Q: What does PBEsol give for tetragonal AgRh$_{4}$Ti$_{5}$ (P4/mmm, tetragonal)?
A: The cell volume V is 148.8 Å³ and the number of formula units Z is 1.

Task: estimate the r²SCAN result for tetragonal Rh$_{8}$Ag (I4/mmm, tetragonal).
Answer: cell volume V 259.0 Å³ and number of atoms in the cell 18

Q: What does r²SCAN give for monoclinic Ti$_{2}$MoGa$_{2}$ (C2/m, monoclinic)?
A: The cell volume V (10 atoms) is 156.1 Å³.

Task: estimate the rev-vdW-DF2 result for trigonal ZrTaS$_{2}$Te$_{2}$ (P3m1, trigonal).
Answer: cell volume V (Z = 1) 145.4 Å³